1. cubic VH2(111) on top of brownmillerite-type Ca2Al2O5(010): r²SCAN+rVV10 (remark: this method failed a lab check: work of separation) work of separation 1.11 J/m²
2. cubic YH2(111) on top of cubic Ge(111): r²SCAN+rVV10 (remark: this method failed a lab check: work of separation) work of separation 1.72 J/m²
3. P-3m1 HfTe2(0001) on P4/mmm TaRu(101): r²SCAN+rVV10 work of separation 1.26 J/m², shortest distance across 2.68 Å, contact potential 0.15 eV
4. cubic NiMnSb(111) on top of hexagonal Sc2O2S(0001): r²SCAN+rVV10 (remark: this method failed a lab check: work of separation) work of separation 0.995 J/m²
5. orthorhombic BaTiO3(100) on top of tetragonal PbTiO3(100): r²SCAN+rVV10 work of separation 2.63 J/m², shortest distance across 1.99 Å, interface dipole -3.19 eV
6. P63/mmc WS2(0001) on Pmn21 Cu2MgSiSe4(010): r²SCAN+rVV10 work of separation 0.255 J/m², shortest distance across 3.29 Å, interface dipole 0.0594 eV
7. Fddd TiSi2(111) on F-43m GaAs(110): r²SCAN+rVV10 (remark: this method failed a lab check: work of separation) work of separation 1.02 J/m²
8. tetragonal CdSnP2(110) on top of orthorhombic Rb2S5(001): r²SCAN+rVV10 work of separation 0.360 J/m², shortest distance across 2.62 Å, interface dipole 1.38 eV
9. cubic SrTe(100) on top of hexagonal MoSe2(0001): r²SCAN+rVV10 work of separation 0.33 J/m², shortest distance across 3.52 Å, interface dipole -0.20 eV
10. tetragonal ZrH2(101) on top of rhombohedral InF3(0001), fit 2: r²SCAN+rVV10 (remark: this method failed a lab check: work of separation) work of separation 1.24 J/m²
11. cubic InSb(100) on top of rock-salt LiF(100): r²SCAN+rVV10 work of separation 0.25 J/m², shortest distance across 2.61 Å, interface dipole 0.95 eV
12. hexagonal La10Si8O3(10-10) on top of cubic TiW(100) [bcc (100)]: r²SCAN+rVV10 work of separation 3.16 J/m², shortest distance across 2.50 Å, contact potential -0.77 eV
13. Zr(0001) on Ta2C(01−12) (anti-CdI2 structure): r²SCAN+rVV10 work of separation 4.05 J/m², work of adhesion (at most twice the metal's surface energy) 3.90 J/m², contact angle 0 degrees, spacing 1.84 Å
14. tetragonal PbTiO3(210) on top of cubic SrS(100): r²SCAN+rVV10 work of separation 1.10 J/m², shortest distance across 2.48 Å, interface dipole 0.43 eV
15. hexagonal Re(10-11) on top of orthorhombic TiP2S6(100): r²SCAN+rVV10 (remark: this method failed a lab check: work of separation) work of separation 3.53 J/m²
16. cubic NaCl(110) on top of orthorhombic Na2PtO2(001): r²SCAN+rVV10 work of separation 0.621 J/m², shortest distance across 2.34 Å, interface dipole 0.625 eV